Calculated properties

crystal  functional  remark  result
Fm-3m Xe(111) on R-3m YOF(0001)  r²SCAN+rVV10  -  interface separation energy 0.16 J/m^2; minimum atom–atom distance between film and substrate 3.33 Å; interface dipole Δ -0.07 eV
tellurium trioxide (01-12) with a Sr3SiO(010) overlayer  r²SCAN+rVV10  -  interface separation energy 4.47 J/m^2; minimum atom–atom distance between film and substrate 1.93 Å
tetragonal yttrium disilicide (001) with a ruthenium(10-10) overlayer  r²SCAN+rVV10  -  interface separation energy 4.65 J/m^2; minimum atom–atom distance between film and substrate 2.27 Å; interfacial contact potential 0.264 eV
barium stannate (100) with a Ca3PN(100) overlayer  r²SCAN+rVV10  -  interface separation energy 2.33 J/m^2; minimum atom–atom distance between film and substrate 2.00 Å; interface dipole Δ -0.98 eV
P4/mmm TiAlN2(001) [rock salt (100)] on Fd-3m NdMg2(100)  r²SCAN+rVV10  -  interface separation energy 1.57 J/m^2; minimum atom–atom distance between film and substrate 2.59 Å; interfacial contact potential -1.51 eV
zinc monoarsenide (010) with a gallium phosphide (110) overlayer  r²SCAN+rVV10  -  interface separation energy 1.18 J/m^2; minimum atom–atom distance between film and substrate 2.30 Å; interface dipole Δ 0.382 eV
Fm-3m RbBr(100) on Fm-3m TbN(100)  r²SCAN+rVV10  -  interface separation energy 0.329 J/m^2; minimum atom–atom distance between film and substrate 3.26 Å; interface dipole Δ -1.05 eV
indium phosphide (110) with a potassium tantalate (110) overlayer  r²SCAN+rVV10  -  interface separation energy 0.935 J/m^2; minimum atom–atom distance between film and substrate 2.23 Å; interface dipole Δ -1.19 eV
bismuth oxyselenide (112) with a rhenium(10-10) overlayer  r²SCAN+rVV10  this method failed a lab check: work of separation  interface separation energy 2.13 J/m^2
P6/mmm LaZn5(11-21) on I-4 BAsO4(100)  r²SCAN+rVV10  this method failed a lab check: work of separation  interface separation energy 1.43 J/m^2
Ba3As2O8(0001) with a barium orthovanadate (0001) overlayer  r²SCAN+rVV10  -  interface separation energy 1.38 J/m^2; minimum atom–atom distance between film and substrate 2.79 Å; interface dipole Δ -0.0723 eV
Pm-3m CuAu3(100) on F-43m TbNiSb(100)  r²SCAN+rVV10  this method failed a lab check: work of separation  interface separation energy 2.49 J/m^2